DFT results

Compound & Space group & System & Method & Remark & Specific surface energy [J/m^2] \\
\hline
monoclinic C₂HfN₃Ti₄(001) slab & C2/m, #12 & 9.7 Å slab & r2SCAN+SOC & doubtful: it includes the strain energy of another functional's geometry & 2.54 \\
Mg2Ru2Sn & P4/mbm & (100) surface, 9.9 Å film & DFT (PBEsol) & - & 1.65 \\
VP2O7 & P21 & (100) surface, ending in O over O & r2SCAN+U & - & 0.99 \\
W3OsC2 & P-6m2 & (10-10) surface & DFT (r2SCAN) & - & 3.39 \\
CuMgInTe3 & I-42d & (110) surface & r2SCAN+rVV10 & - & 0.46 \\
tetragonal InKLa₂O₅(112) slab & I4/mcm, #140 & - & DFT (r2SCAN) & - & 0.90 \\
hexagonal BaHf₂N₃(0001) slab & P6₃/mmc, #194 & - & DFT (r2SCAN) & - & 0.54 \\
cubic BaO₃Ta(211) slab & Pm3̄m, #221 & - & DFT (r2SCAN) & - & 1.31 \\